Calculated properties

With diffusion Monte Carlo on cohesion (with LDA's fixed nodes), we obtain for MgSb$_{2}$O$_{6}$ (P4$_{2}$/mnm) a cohesive energy by diffusion Monte Carlo of 4.71 eV per atom.
With diffusion Monte Carlo on cohesion (with LDA's fixed nodes), we obtain for CsK2As (Fm-3m) a cohesive energy by diffusion Monte Carlo of 1.84 eV per atom.
Calculations on alpha-HIO$_{3}$ with diffusion Monte Carlo on cohesion (with LDA's fixed nodes) yield a cohesive energy by diffusion Monte Carlo of 2.74 eV per atom.
With diffusion Monte Carlo on cohesion (with LDA's fixed nodes), we obtain for ringwoodite (Mg$_{2}$SiO$_{4}$) a cohesive energy by diffusion Monte Carlo of 5.74 eV per atom.
Calculations on Cs$_{12}$C$_{2}$Te$_{5}$ (P$\bar{6}$2m) with diffusion Monte Carlo on cohesion (with LDA's fixed nodes) yield a cohesive energy by diffusion Monte Carlo of 2.86 eV per atom.